DFT results

formula & space group & theory & bulk modulus [GPa] \\
\hline
MoCd6 & Fm-3m & GGA-PBEsol & 87 \\
MnFe$_{3}$N$_{4}$ (manganese iron nitride) & I-42m & r²SCAN & 159 \\
LuS$_{2}$ (lutetium sulfide) & C2/m & r²SCAN & 81 \\
CdIn2F4 & I4/mmm & r2SCAN+rVV10 & 43 \\
Ti4PdZn5 & P4/mmm & r²SCAN & 124 \\
V$_{2}$O$_{3}$F$_{3}$ & P1 & r2SCAN+U & 29 \\
InMg$_{2}$SbO$_{6}$ & R3 & r²SCAN & 167 \\
jervisite (ScNaSi$_{2}$O$_{6}$) & - & r²SCAN & 112 \\
Ti$_{3}$Au$_{4}$Al$_{2}$ intermetallic & P-3m1 & r²SCAN & 145 \\
Pt$_{5}$Ni intermetallic & Pm & GGA-PBEsol & 268 \\
Sn$_{4}$Se$_{4}$Br & I4/m & r2SCAN+rVV10 & 35 \\
Mg$_{3}$Zn$_{2}$Ga$_{4}$ intermetallic & C2/m & r²SCAN & 62 \\
Ba$_{2}$PtCuN (barium platinum copper nitride) & P4/mmm & GGA-PBEsol & 64 \\
LaMg$_{2}$H$_{7}$ (lanthanum magnesium hydride) & P4$_{1}$2$_{1}$2 & r²SCAN & 67 \\
KSnH (potassium tin hydride) & Ama2 & DFT-LDA & 19 \\
LaIr$_{2}$B$_{2}$ (lanthanum iridium boride) & Fddd & r²SCAN & 197 \\